| Compound | Symmetry | Theory | Shear modulus (Hill average) [GPa] | Young's modulus (Hill average) [GPa] | Poisson's ratio (Hill average) | Longitudinal speed of sound in a polycrystal [km/s] | Transverse speed of sound in a polycrystal [km/s] | Elastic Debye temperature [K] |
|---|---|---|---|---|---|---|---|---|
| KBiIn2I5Cl | P1, No. 1 | PET-MAD-S 1.6 (machine-learned potential) | 2.16 | 6.03 | 0.398 | 1.730 | 0.711 | 67.52 |